Simulation summary

Calculations on Zn2TiO4 [P4322] with r²SCAN yield a S11 + S12 at 0 K of 5.15 1/TPa, a compliance coefficient S13 (0 K) of -3.34 1/TPa and a compliance coefficient S33 (0 K) of 8.78 1/TPa.
With r²SCAN, we obtain for barium yttrium copper oxide (Ba4Y2Cu6O13) [Pmmm] a compliance coefficient S11 (0 K) of 5.61 1/TPa, a compliance coefficient S22 (0 K) of 5.95 1/TPa, a compliance coefficient S33 (0 K) of 8.92 1/TPa, a compliance coefficient S12 (0 K) of -2.40 1/TPa, a compliance coefficient S13 (0 K) of -1.33 1/TPa and a compliance coefficient S23 (0 K) of -1.39 1/TPa.
With r²SCAN, we obtain for copper indium oxide (Cu2In2O5) [Pna21] a compliance coefficient S11 (0 K) of 5.31 1/TPa, a compliance coefficient S22 (0 K) of 6.25 1/TPa, a compliance coefficient S33 (0 K) of 5.23 1/TPa, a compliance coefficient S12 (0 K) of -1.34 1/TPa, a compliance coefficient S13 (0 K) of -1.81 1/TPa and a compliance coefficient S23 (0 K) of -1.71 1/TPa.
With r²SCAN, we obtain for ZnAl4As4Se [R3m] a S11 + S12 at 0 K of 6.17 1/TPa, a compliance coefficient S13 (0 K) of -1.54 1/TPa and a compliance coefficient S33 (0 K) of 7.68 1/TPa.
With r²SCAN, we obtain for calcium nickel germanide (CaNiGe2) [Cmcm] a compliance coefficient S11 (0 K) of 9.86 1/TPa, a compliance coefficient S22 (0 K) of 10.7 1/TPa, a compliance coefficient S33 (0 K) of 9.51 1/TPa, a compliance coefficient S12 (0 K) of -3.41 1/TPa, a compliance coefficient S13 (0 K) of -0.46 1/TPa and a compliance coefficient S23 (0 K) of -4.99 1/TPa.
Calculations on copper indium gallium selenide (Cu2InGaSe4) [I-4] with r²SCAN yield a S11 + S12 at 0 K of 13.7 1/TPa, a compliance coefficient S13 (0 K) of -8.40 1/TPa and a compliance coefficient S33 (0 K) of 21.8 1/TPa.
Calculations on ε-Cu3Sn [Pmmn] with r²SCAN yield a compliance coefficient S11 (0 K) of 8.26 1/TPa, a compliance coefficient S22 (0 K) of 8.63 1/TPa, a compliance coefficient S33 (0 K) of 11.5 1/TPa, a compliance coefficient S12 (0 K) of -2.25 1/TPa, a compliance coefficient S13 (0 K) of -4.28 1/TPa and a compliance coefficient S23 (0 K) of -3.50 1/TPa.